SnGe (tin germanide) in P6₃/mmc; WC; cell volume V: 98.14 Å³; number of formula units Z: 2